Computed values

With DFT-PBEsol, we obtain for AgInLaSr(110) (#216) (11.0 Å slab) a γ_surf of 0.67 J m-2.
With DFT (r2SCAN), we obtain for Cs12F28Ir3Rh(10-1) (#71) a γ_surf of 0.22 J m-2.
With r²SCAN+rVV10, we obtain for AgRbS3U(010) (#63) (Rb termination above 2 S) a γ_surf of 0.46 J m-2.
With DFT (r2SCAN), we obtain for Ba8HfO48Pt7Te8(0001) (#149) (remark: may be polar) a γ_surf of 1.76 J m-2.
Calculations on A15 AuNb3(111) with r²SCAN+rVV10 yield a γ_surf of 2.58 J m-2.
Calculations on O6Th2Ti(100) (#15) with DFT (r2SCAN) yield a γ_surf of 1.08 J m-2.
Calculations on hexagonal neodymium(III) hydroxide(10-11) with r²SCAN+rVV10 yield a γ_surf of 0.68 J m-2.
With DFT (r2SCAN), we obtain for Ge2LaRh2(101) (#139) (half a layer of La termination above Rh) a γ_surf of 1.44 J m-2.
Calculations on the (0001) surface of AgScP2Se6 (P-31c) (ending in 3 Se over P) with r²SCAN+rVV10 yield a γ_surf of 0.14 J m-2.
With DFT (r2SCAN), we obtain for BGGSe(1-10) (#1) a γ_surf of 0.40 J m-2.
Calculations on the (21-34) surface of InSbTe2 (R-3m) with r²SCAN+rVV10 yield a γ_surf of 0.40 J m-2.
Calculations on the (001) surface of K3FeO4 (Pnma) (ending in K2O over O) with r²SCAN+U yield a γ_surf of 0.39 J m-2.
With DFT (r2SCAN), we obtain for BaLu2Te4(111) (#62) a γ_surf of 0.58 J m-2.
With DFT-PBEsol, we obtain for Al2Ga2Yb(100) (#139) (8.3 Å slab) a γ_surf of 1.06 J m-2.
Calculations on the (102) surface of chalcopyrite MgSiAs2 (I-42d) with DFT (r2SCAN) yield a γ_surf of 0.75 J m-2.
Calculations on GePtSr(110) (#198) with r²SCAN+rVV10 yield a γ_surf of 1.13 J m-2.